Calculated properties

trigonal ordered Sn₀.₁₂₅Si₀.₈₇₅C (#156); MACE-MPA-0+D3(BJ) (machine-learned potential); unit-cell volume (16 atoms): 176.1 Å³; volume per atom: 11.00 Å³
θ-Al2O3 (C2/m); PBEsol; unit-cell volume: 188.6 Å³; number of formula units Z: 4
CaNiCr3O8 (R-3m); PBE+U; unit-cell volume (hexagonal axes): 505.8 Å³; number of atoms in the cell: 39; volume per atom: 12.97 Å³
Zr2NbN3 (P-3m1); SevenNet-0 (machine-learned potential); unit-cell volume: 71.38 Å³; number of formula units Z: 1
tetragonal TiNi₅Sb (#123); PBEsol; unit-cell volume: 91.54 Å³; number of formula units Z: 1
wurtzite InN (P63mc); PET-OMat-S (machine-learned potential); unit-cell volume (Z = 2): 64.35 Å³
hexagonal CeCoSi (#189); r2SCAN; unit-cell volume: 148.6 Å³; number of formula units Z: 3
tetragonal titanium disulfide (#141); MACE-MPA-0 (machine-learned potential); unit-cell volume: 239.7 Å³; number of atoms in the cell: 12
Ti2Co2NiCuIn2 (P4/nmm); PBEsol; unit-cell volume (16 atoms): 221.8 Å³; volume per atom: 13.86 Å³
orthorhombic CaLaPtAg (#38); r2SCAN; unit-cell volume (Z = 2): 206.0 Å³
rhombohedral CdGa₄Bi₄S (#160); PBEsol; unit-cell volume (hexagonal axes, 30 atoms): 910.4 Å³; volume per atom: 30.35 Å³
trigonal Hf₂GeO₆ (#163); r2SCAN; unit-cell volume: 203.6 Å³; number of atoms in the cell: 18